DFT results

When TiNb<sub>2</sub>Cu [P4/nmm] (spin-orbit: if heavy) is calculated with r2SCAN with the coupling to phonons, the Sommerfeld coefficient γ in r2SCAN, with any correction for spin-orbit coupling is 26.75 mJ/(mol K²).

When HfZrN [P3m1] is calculated with Eliashberg theory (on r2SCAN's linear response, with PBEsol's spin-orbit correction), the Sommerfeld coefficient γ in r2SCAN, with any correction for spin-orbit coupling is 11.74 mJ/(mol K²), the superconducting temperature by anisotropic Eliashberg theory in r2SCAN, with any correction for spin-orbit coupling is 7.6 K, the electron-phonon coupling λ is 0.77, the superconducting temperature by isotropic Eliashberg theory is 6.5 K, the spread of the superconducting gap over the Fermi surface in r2SCAN, with any correction for spin-orbit coupling is 56 % and the London penetration depth without defects in r2SCAN, with any correction for spin-orbit coupling is 67 nm.

When Nb3BeC [Cmcm] is calculated with r2SCAN with the coupling to phonons, the Sommerfeld coefficient γ in r2SCAN, with any correction for spin-orbit coupling is 7.24 mJ/(mol K²).

When NbMoN [I4<sub>1</sub>md] (spin-orbit: if heavy) is calculated with r2SCAN with the coupling to phonons, the Sommerfeld coefficient γ in r2SCAN, with any correction for spin-orbit coupling is 3.50 mJ/(mol K²).